Calculated properties

CaAgAuSi2 (I-4m2)
functional: r2SCAN
L* value: 68
colour parameter a*: 0.00
b* coordinate in CIELAB colour space: -6
colour coordinate C* (CIELAB): 6

Ru2HfY (P4/mmm)
functional: r2SCAN
L* value: 75
colour parameter a*: 2
b* coordinate in CIELAB colour space: 8
colour coordinate C* (CIELAB): 8

Co3Y (R-3m)
functional: r2SCAN
L* value: 81
colour parameter a*: 0.00
b* coordinate in CIELAB colour space: 0.00
colour coordinate C* (CIELAB): 0.00

Pd9NbSb2 (P4/mmm)
functional: r2SCAN
L* value: 82
colour parameter a*: 0.00
b* coordinate in CIELAB colour space: 4
colour coordinate C* (CIELAB): 4

Ga2InMg5 (Imm2)
functional: r2SCAN
L* value: 92
colour parameter a*: -1
b* coordinate in CIELAB colour space: 0.00
colour coordinate C* (CIELAB): 1

MgGa6Sn2 (C2/m)
functional: r2SCAN
L* value: 94
colour parameter a*: 0.00
b* coordinate in CIELAB colour space: 0.00
colour coordinate C* (CIELAB): 0.00

MnCoB (Fmmm)
functional: r2SCAN
L* value: 77
colour parameter a*: 2
b* coordinate in CIELAB colour space: -2
colour coordinate C* (CIELAB): 3

SrYIn (P4/nmm)
functional: r2SCAN
L* value: 72
colour parameter a*: -1
b* coordinate in CIELAB colour space: -7
colour coordinate C* (CIELAB): 7

GaY3OS (P21/m)
functional: r2SCAN
L* value: 70
colour parameter a*: 0.00
b* coordinate in CIELAB colour space: 16
colour coordinate C* (CIELAB): 16

AlIrSr2 (R3m)
functional: r²SCAN+rVV10
L* value: 72
colour parameter a*: 0.00
b* coordinate in CIELAB colour space: -8
colour coordinate C* (CIELAB): 8

ordered Ga0.8Al0.2 (P4/mmm)
functional: r2SCAN
L* value: 94
colour parameter a*: -2
b* coordinate in CIELAB colour space: 6
colour coordinate C* (CIELAB): 6

ZnIrNiY2 (Imm2)
functional: r2SCAN
L* value: 75
colour parameter a*: 0.00
b* coordinate in CIELAB colour space: -1
colour coordinate C* (CIELAB): 1

LiPtBi2 (P-3m1)
functional: r2SCAN
L* value: 84
colour parameter a*: -2
b* coordinate in CIELAB colour space: 5
colour coordinate C* (CIELAB): 5

PtRuNiV (Pmmm)
functional: r2SCAN
L* value: 86
colour parameter a*: 0.00
b* coordinate in CIELAB colour space: 0.00
colour coordinate C* (CIELAB): 0.00

Ca6Ga5Al (Cmmm)
functional: r2SCAN
L* value: 83
colour parameter a*: 6
b* coordinate in CIELAB colour space: 8
colour coordinate C* (CIELAB): 10

YZrPt2 (P21/m)
functional: r2SCAN
L* value: 73
colour parameter a*: -2
b* coordinate in CIELAB colour space: -3
colour coordinate C* (CIELAB): 4

Mg23La6S (Fm-3m)
functional: r2SCAN
L* value: 86
colour parameter a*: -1
b* coordinate in CIELAB colour space: 9
colour coordinate C* (CIELAB): 9

Sr2AuZn3 (Fmmm)
functional: r2SCAN
L* value: 83
colour parameter a*: 0.00
b* coordinate in CIELAB colour space: -1
colour coordinate C* (CIELAB): 1

L13 CuPt3
functional: r2SCAN
L* value: 88
colour parameter a*: 1
b* coordinate in CIELAB colour space: 4
colour coordinate C* (CIELAB): 4

ZnCo3Zr3 (Cmcm)
functional: r2SCAN
L* value: 81
colour parameter a*: -2
b* coordinate in CIELAB colour space: 2
colour coordinate C* (CIELAB): 3

CuTiZr (I4mm)
functional: r2SCAN
L* value: 83
colour parameter a*: -4
b* coordinate in CIELAB colour space: -1
colour coordinate C* (CIELAB): 4

ZnHf2N (R-3m)
functional: r2SCAN
L* value: 79
colour parameter a*: -2
b* coordinate in CIELAB colour space: 2
colour coordinate C* (CIELAB): 3

AlPd2La2 (C2/c)
functional: r2SCAN
L* value: 80
colour parameter a*: -1
b* coordinate in CIELAB colour space: 14
colour coordinate C* (CIELAB): 15

Ba8Pd3Au2 (Cmmm)
functional: r2SCAN
L* value: 68
colour parameter a*: 4
b* coordinate in CIELAB colour space: 13
colour coordinate C* (CIELAB): 14